DFT results

formula, space group, method, result
CsNiScF6, Imma, r²SCAN+U, T_N 7.5 K; magnetic ordering temperature in the mean-field approximation 35 K; θ_CW -35 K; bandwidth of the spin-wave dispersion 9.2 meV; fastest spin-wave speed 5.1 km/s; slowest spin-wave velocity v_sw 0.83 km/s
hexagonal B1 Bi3 Ti5, P6₃/mcm, DFT (r2SCAN), cell volume per atom 18.1 Å³ per atom
monoclinic K1 S4 Sc1 Si1, P2₁, DFT (r2SCAN), Sc quadrupolar coupling constant C_Q (absolute value) 12.4 MHz; highest-frequency Sc NQR line 2.51 MHz; V_zz at the Si nucleus 0.97 ×10²¹ V/m²; electric field gradient asymmetry η at the silicon nucleus 0.97
C4H5N5O4, Pc, r²SCAN+rVV10, average Bader volume of C 7.9 Å3; average Bader volume of H 4.5 Å3; average Bader volume of O 15.1 Å3; average Bader volume of N 10.6 Å3